Simulation summary

| Compound | Symmetry | Method | Result |
|---|---|---|---|
| LaIr₂B₂C | No. 139 | DFT-r2SCAN | volume of the unit cell 157.5 Å³; number of formula units Z 2 |
| YSc₂ | No. 166 | DFT-r2SCAN | volume of the unit cell (hexagonal axes) 248.1 Å³; number of formula units Z 3; volume per atom 27.57 Å³ |
| Sb4Se3Te3 | P2/m | PBE+D3(BJ) | volume of the unit cell 288.6 Å³; number of formula units Z 1; volume per atom 28.86 Å³ |
| HfCuSi | Pnma | DFT-r2SCAN | volume of the unit cell 179.8 Å³; number of formula units Z 4 |